Hf2Zr7C6 in P1 | PET-OMAD-S (machine-learned potential) | unit-cell volume (15 atoms) 228.2 Å³
AlInO3 in #194 | MACE-MPA-0 (machine-learned potential) | unit-cell volume (10 atoms) 112.3 Å³ | volume per atom 11.23 Å³
Mg2Cd2S3Se in #25 | DFT-LDA | unit-cell volume 193.5 Å³ | number of atoms in the cell 8
Sc7Gd6BaO13F in #146 | r²SCAN | unit-cell volume (hexagonal axes, 84 atoms) 1520 Å³
Cr3VB3C in #38 | PET-OMat-S (machine-learned potential) | unit-cell volume 133.5 Å³ | number of atoms in the cell 16
Cd4SeO3 in #215 | PBEsol+D3 | unit-cell volume 145.3 Å³ | number of formula units Z 1
2-manganese tetraphosphide | MS2 | unit-cell volume 144.9 Å³ | number of formula units Z 2 | volume per atom 14.49 Å³
IrMoRe2Ta4 in #47 | GGA-PBEsol | unit-cell volume 128.1 Å³ | number of atoms in the cell 8 | volume per atom 16.01 Å³
Ca2Al(SO4)2ClF2·4H2O in I4/m | r²SCAN | unit-cell volume (56 atoms) 621.0 Å³ | volume per atom 11.09 Å³
Te3Se in #12 | r²SCAN+rVV10 | unit-cell volume 236.6 Å³ | number of formula units Z 2 | volume per atom 29.57 Å³
GeSi3C6 in R3m | DFT-LDA | unit-cell volume (hexagonal axes) 289.5 Å³ | number of formula units Z 3
β-tungsten monoboride in #63 | GGA-PBEsol | unit-cell volume (Z = 4) 82.28 Å³
hexagonal osmium diboride | mBEEF | unit-cell volume (6 atoms) 53.04 Å³ | volume per atom 8.841 Å³
NiMn7 in #47 | MEAM (force field) | unit-cell volume (Z = 1) 98.56 Å³
CoCuAl3 in R3m | SevenNet-l3i5 (machine-learned potential) | unit-cell volume (hexagonal axes) 210.2 Å³ | number of atoms in the cell 15 | volume per atom 14.01 Å³
Cs7RbMg4(SeO4)8·24H2O in #1 | r²SCAN | unit-cell volume (124 atoms) 1523 Å³ | volume per atom 12.28 Å³
HgCu2Tl3F9 in #5 | r²SCAN+U | unit-cell volume 461.7 Å³ | number of atoms in the cell 30
Zn2BeMgS4 in #160 | GGA-PBEsol | unit-cell volume (hexagonal axes, 24 atoms) 449.5 Å³
Cu4LaBaO8 in #71 | r²SCAN | unit-cell volume 404.6 Å³ | number of formula units Z 2 | volume per atom 14.45 Å³
In2Sb2Te3SSe2 in #6 | rVV10 | unit-cell volume 332.9 Å³ | number of formula units Z 1
CdEuSTe in #160 | GGA-PBE | unit-cell volume (hexagonal axes) 335.1 Å³ | number of formula units Z 3
CdPb3Se4 in #166 | GFN1-xTB (tight binding) | unit-cell volume (hexagonal axes) 616.5 Å³ | number of atoms in the cell 24
CuLaRbO3 in #44 | PW91 | unit-cell volume (Z = 2) 191.9 Å³ | volume per atom 15.99 Å³
Fr5I3BrCl in #99 | r²SCAN+rVV10 | unit-cell volume 447.4 Å³ | number of formula units Z 1